AgI (F-43m) | GGA-PBEsol | cell volume (8 atoms): 268.7 Å³ | volume per atom: 33.59 Å³
BeTiN2 (P-3m1) | r²SCAN | cell volume: 70.80 Å³ | number of formula units Z: 2 | volume per atom: 8.850 Å³
double perovskite barium gadolinium tantalate (I4/m) | PBE+U | cell volume (20 atoms): 313.8 Å³
ordered Mg3Sb0.5As1.5 (Cm) | GGA-PBE | cell volume (20 atoms): 459.4 Å³
wurtzite gallium antimonide | PBEsol+D4 | cell volume: 111.1 Å³ | number of atoms in the cell: 4
TiNb2MoS8 (Imm2) | r²SCAN+D3(BJ) | cell volume (24 atoms): 455.3 Å³
RuNi3Al4 (P4/mmm) | HSE06 | cell volume: 96.97 Å³ | number of atoms in the cell: 8 | volume per atom: 12.12 Å³
AuSbTe3 (P1) | r²SCAN+rVV10 | cell volume: 2156 Å³ | number of atoms in the cell: 75
C2H9FeNO7P2 (P-1) | r²SCAN+U+rVV10 | cell volume (44 atoms): 392.5 Å³
Mg2STe (R3m) | r²SCAN | cell volume (hexagonal axes): 333.1 Å³ | number of formula units Z: 3 | volume per atom: 27.76 Å³
GaS2 (P-4m2) | r²SCAN+rVV10 | cell volume: 67.98 Å³ | number of atoms in the cell: 3
Hf3Be4C5 (R-3m) | r²SCAN | cell volume (hexagonal axes): 351.0 Å³ | number of atoms in the cell: 36
CaPb2P2 (P6_3/mmc) | r²SCAN+rVV10 | cell volume (10 atoms): 296.1 Å³ | volume per atom: 29.61 Å³
Sr3SbO (Pm-3m) | r²SCAN | cell volume (5 atoms): 132.7 Å³
In2BiSb (P4mm) | LDA | cell volume: 111.3 Å³ | number of atoms in the cell: 4
HfZr3O8 (P-4m2) | PET-MAD-S 1.6 (machine-learned potential) | cell volume: 135.0 Å³ | number of formula units Z: 1 | volume per atom: 11.25 Å³